According to r2SCAN+rVV10, PdK$_2$I$_2$Br$_2$ in Pmm2, orthorhombic has a V$_{zz}$(I) of 60.0 ×10²¹ V/m², a η of the EFG at I of 0.04, a magnitude of the I quadrupole coupling constant of 998 MHz, a highest zero-field quadrupole resonance frequency of the I nuclei of 299 MHz, a V$_{zz}$(Br) of 30.8 ×10²¹ V/m² and a η of the EFG at Br of 0.15.
At the r2SCAN level, ZnTiSc$_2$C in P4/mmm, tetragonal shows a V$_{zz}$(Sc) of -9.15 ×10²¹ V/m², a η of the EFG at Sc of 0.10, a magnitude of the Sc quadrupole coupling constant of 48.6 MHz, a highest zero-field quadrupole resonance frequency of the Sc nuclei of 10.4 MHz, a V$_{zz}$(Ti) of -15.7 ×10²¹ V/m² and a η of the EFG at Ti of 0.00.
According to r2SCAN, CuNi$_9$Ge$_2$ in P4/mmm, tetragonal has a V$_{zz}$(Cu) of -0.12 ×10²¹ V/m², a η of the EFG at Cu of 0.00, a magnitude of the Cu quadrupole coupling constant of 0.648 MHz, a highest zero-field quadrupole resonance frequency of the Cu nuclei of 0.324 MHz, a V$_{zz}$(Ge) of -0.17 ×10²¹ V/m² and a η of the EFG at Ge of 0.00.
According to r2SCAN+rVV10, PbIn2Br8 in C2/c has a V$_{zz}$(Pb) of -8.59 ×10²¹ V/m², a η of the EFG at Pb of 0.13, a V$_{zz}$(In) of -8.00 ×10²¹ V/m², a η of the EFG at In of 0.72, a magnitude of the In quadrupole coupling constant of 149 MHz and a highest zero-field quadrupole resonance frequency of the In nuclei of 23.8 MHz.
At the r2SCAN level, CaSrSi in P$\bar{6}$2m, hexagonal shows a V$_{zz}$(Sr) of 7.08 ×10²¹ V/m², a η of the EFG at Sr of 0.14, a magnitude of the Sr quadrupole coupling constant of 52.2 MHz, a highest zero-field quadrupole resonance frequency of the Sr nuclei of 8.69 MHz, a V$_{zz}$(Ca) of 1.45 ×10²¹ V/m² and a η of the EFG at Ca of 0.31.
According to r2SCAN+rVV10, Hg$_4$GeS$_6$ in Cc, monoclinic has a V$_{zz}$(Ge) of -2.32 ×10²¹ V/m², a η of the EFG at Ge of 0.96, a magnitude of the Ge quadrupole coupling constant of 11.0 MHz and a highest zero-field quadrupole resonance frequency of the Ge nuclei of 1.68 MHz.
At the r2SCAN+rVV10 level, InBa$_5$Te$_6$ in C2/m, monoclinic shows a V$_{zz}$(In) of -0.087 ×10²¹ V/m², a η of the EFG at In of 0.47, a magnitude of the In quadrupole coupling constant of 1.62 MHz and a highest zero-field quadrupole resonance frequency of the In nuclei of 0.266 MHz.
According to r2SCAN, NaHg6Tl in P4/mmm has a V$_{zz}$(Na) of -0.16 ×10²¹ V/m², a η of the EFG at Na of 0.00, a magnitude of the Na quadrupole coupling constant of 0.408 MHz, a highest zero-field quadrupole resonance frequency of the Na nuclei of 0.204 MHz and a η of the EFG at Tl of 0.00.
At the r2SCAN level, CuAu4Al in Cmmm shows a V$_{zz}$(Cu) of -0.68 ×10²¹ V/m², a η of the EFG at Cu of 0.13, a magnitude of the Cu quadrupole coupling constant of 3.60 MHz, a highest zero-field quadrupole resonance frequency of the Cu nuclei of 1.81 MHz and a V$_{zz}$(Al) of 0.33 ×10²¹ V/m².
At the r2SCAN+rVV10 level, Sr$_2$RbSbCl$_8$ in P2/m, monoclinic shows a V$_{zz}$(Rb) of 4.24 ×10²¹ V/m², a η of the EFG at Rb of 0.61, a magnitude of the Rb quadrupole coupling constant of 13.7 MHz, a highest zero-field quadrupole resonance frequency of the Rb nuclei of 7.26 MHz, a V$_{zz}$(Sr) of 4.55 ×10²¹ V/m² and a η of the EFG at Sr of 0.45.
According to r2SCAN, RhCaTlF$_6$ in Imma, orthorhombic has a V$_{zz}$(Tl) of -14.6 ×10²¹ V/m², a η of the EFG at Tl of 0.20, a V$_{zz}$(Ca) of -3.21 ×10²¹ V/m², a η of the EFG at Ca of 0.33, a magnitude of the Ca quadrupole coupling constant of 3.16 MHz and a highest zero-field quadrupole resonance frequency of the Ca nuclei of 0.670 MHz.
According to r2SCAN+U, KFe(SO5)(SO4) in P21/m has a V$_{zz}$(K) of -1.41 ×10²¹ V/m², a η of the EFG at K of 0.79, a magnitude of the K quadrupole coupling constant of 2.06 MHz, a highest zero-field quadrupole resonance frequency of the K nuclei of 1.13 MHz, a V$_{zz}$(Fe) of -8.67 ×10²¹ V/m² and a η of the EFG at Fe of 0.82.